Calculated properties

LiCuIn2Te4 (space group I-42m); r²SCAN+D3(BJ)-ATM; unit cell volume (Z = 2) 497.8 Å³
Sc2C (space group R-3m); PET-OMAD-S (machine-learned potential); unit cell volume (hexagonal axes, 9 atoms) 155.0 Å³
Sn2AgCo (space group P-3m1); HSE03+SOC; unit cell volume (Z = 1) 78.60 Å³
Pt5Au3Ag2 (space group P1); PET-OMat-S (machine-learned potential); unit cell volume 166.2 Å³; number of formula units Z 1; volume per atom 16.62 Å³
C2H5ClCuO4 (space group P2_1/c); r²SCAN+rVV10; unit cell volume 519.0 Å³; number of formula units Z 4
TiPbO3 (space group Cmc2_1); HSE06; unit cell volume 338.0 Å³; number of atoms in the cell 20
Mo2TaTi (space group C2/m); MACE-MPA-0 (machine-learned potential); unit cell volume (Z = 2) 131.3 Å³; volume per atom 16.41 Å³
PbAgNaSe2 (space group P2/c); SevenNet-l3i5 (machine-learned potential); unit cell volume 287.8 Å³; number of formula units Z 2
LuYO3 (space group R-3c); MACE-MPA-0 (machine-learned potential); unit cell volume (hexagonal axes, Z = 6) 422.9 Å³
Cr4ScN5 (space group I4/m); r²SCAN+rVV10; unit cell volume (Z = 2) 186.0 Å³
matlockite-type BaFBr (space group P4/nmm); revM06; unit cell volume 154.1 Å³; number of atoms in the cell 6; volume per atom 25.68 Å³
ordered Zn0.5Hg0.5As2 (space group F222); PET-OMAD-S (machine-learned potential); unit cell volume 552.2 Å³; number of atoms in the cell 24
ordered In0.25Al0.75As0.5Sb0.5 (space group R3m); LDA; unit cell volume (hexagonal axes, 24 atoms) 638.9 Å³
FeCa3Cl8 (space group C222); r²SCAN+U+rVV10; unit cell volume 663.6 Å³; number of atoms in the cell 24
Co16Mn8Si7B (space group Fm-3m); r²SCAN; unit cell volume (Z = 4) 1370 Å³
Ir2CsAs2 (space group I4/mmm); r²SCAN; unit cell volume 241.0 Å³; number of atoms in the cell 10; volume per atom 24.10 Å³
RhSr2 (space group Fm-3m); r²SCAN; unit cell volume 386.6 Å³; number of atoms in the cell 12; volume per atom 32.22 Å³
Al4SnFe7 (space group P-3m1); HSEsol (remark: doubtful); unit cell volume 159.2 Å³; number of formula units Z 1
Ag2Pt2Li (space group R-3m); r²SCAN; unit cell volume (hexagonal axes) 229.7 Å³; number of formula units Z 3; volume per atom 15.31 Å³
SnY2N (space group R-3m); PBEsol; unit cell volume (hexagonal axes) 242.1 Å³; number of formula units Z 3
HfCu3RbSe4 (space group P-43m); PBEsol; unit cell volume (9 atoms) 238.9 Å³
Sn2Zn2MgLiNaS8 (space group P-4); r²SCAN; unit cell volume 348.0 Å³; number of atoms in the cell 15
GaY4PS2 (space group P2/m); HISS+SOC; unit cell volume 181.9 Å³; number of atoms in the cell 8
AlPtMn2 (space group P6_3/mmc); r²SCAN; unit cell volume 355.0 Å³; number of atoms in the cell 24
TeS3 (space group R-3c); r²SCAN; unit cell volume (hexagonal axes) 518.2 Å³; number of formula units Z 6
Cu5ThSb3 (space group P2_1/m); r²SCAN+rVV10; unit cell volume 1365 Å³; number of atoms in the cell 72
Y3Si5 (space group Fdd2); r²SCAN; unit cell volume (64 atoms) 1291 Å³
YBaTe2 (space group P4/mmm); r²SCAN; unit cell volume 143.5 Å³; number of formula units Z 1
ReMo (space group Pm-3m); r²SCAN; unit cell volume (2 atoms) 30.44 Å³
NiCdHgF6 (space group P-31c); r²SCAN+U; unit cell volume 248.2 Å³; number of formula units Z 2; volume per atom 13.79 Å³
Sc3Te2Se (space group C2/m); r²SCAN+rVV10; unit cell volume 564.2 Å³; number of atoms in the cell 24; volume per atom 23.51 Å³
ordered AlP0.5As0.5 (space group P3m1); r²SCAN; unit cell volume 86.59 Å³; number of atoms in the cell 4; volume per atom 21.65 Å³